Simulation summary

formula	space group	theory	remark	result
RbYLuF7	No. 38	r²SCAN	-	volume of the unit cell (20 atoms) 335.6 Å³
ZnCd2S2Se	No. 44	vdW-DF2	-	volume of the unit cell (Z = 2) 325.5 Å³
BaSnO2	No. 99	PBEsol	-	volume of the unit cell (4 atoms) 71.64 Å³
Mo2S3Se	No. 31	GFN1-xTB (tight binding)	doubtful: it relaxed to a cell whose proportions differ from the given one's by over 8%	volume of the unit cell (12 atoms) 221.7 Å³
TaFe2	P63/mmc	PBE0	-	volume of the unit cell 169.7 Å³; number of atoms in the cell 12
Al3SiCP2N	Pm	PBEsol	-	volume of the unit cell (8 atoms) 116.9 Å³; volume per atom 14.62 Å³
Zr6NbBi	Amm2	r²SCAN	-	volume of the unit cell 362.6 Å³; number of formula units Z 2
Na3NpSn2Se6	No. 12	r²SCAN+rVV10	-	volume of the unit cell 616.3 Å³; number of atoms in the cell 24; volume per atom 25.68 Å³